compound & symmetry & method & result \\
\hline
Hf2 Pd1 & I4/mmm & PBE & unit-cell volume (Z = 2) 117.8 Å³ \\
Ga1 In2 N3 & Imm2 & PBEsol & cell volume (12 atoms) 168.0 Å³; volume per atom 14.00 Å³ \\
Cr4 Si5 Ti2 & Ibam & r²SCAN & cell volume (44 atoms) 558.8 Å³ \\
zinc-blende SiGe & F-43m & GFN1-xTB (tight binding) & volume of the conventional unit cell 185.2 Å³; number of formula units Z 4; volume per atom 23.14 Å³ \\
Fe2 Mn1 Ni9 & Cmmm & PET-OMat-S (machine-learned potential) & cell volume V (Z = 2) 266.6 Å³ \\
Ga1 Ni6 Se2 & I4mm & r²SCAN & conventional cell volume (18 atoms) 235.4 Å³; volume per atom 13.08 Å³ \\
Al1 B1 Ga1 In1 Sb4 & Cm & PBE & unit-cell volume (16 atoms) 453.9 Å³ \\
rutile TiO2 & P42/mnm & LDA & volume of the unit cell 60.74 Å³; number of atoms in the cell 6 \\
Heusler ScAu₂In & - & r²SCAN & cell volume V 305.9 Å³; number of atoms in the cell 16 \\
K2TiCl4F & P4/mmm & r²SCAN+U+rVV10 & cell volume V 205.0 Å³; number of formula units Z 1; volume per atom 25.62 Å³ \\
ice VIII (H₂O) & - & CHGNet 0.3.0+D3(BJ) (machine-learned potential) & volume of the conventional unit cell 150.5 Å³; number of formula units Z 8 \\
S1 Te1 W1 & C2/m & rVV10 & unit cell volume (Z = 4) 271.7 Å³ \\
Hf2P & P-62m & MACE-MPA-0 (machine-learned potential) & cell volume V 160.7 Å³; number of atoms in the cell 9; volume per atom 17.85 Å³ \\
O4 Ti1 Zr1 & I4̄m2 & PBEsol & cell volume V 152.6 Å³; number of atoms in the cell 12 \\
spinel Sn₃N₄ & Fd3̄m & r²SCAN+rVV10 & conventional cell volume 733.0 Å³; number of formula units Z 8; volume per atom 13.09 Å³ \\
Fe1 Ga1 Mn1 Mo1 & P4̄3m & PBEsol & conventional cell volume 194.3 Å³; number of formula units Z 4 \\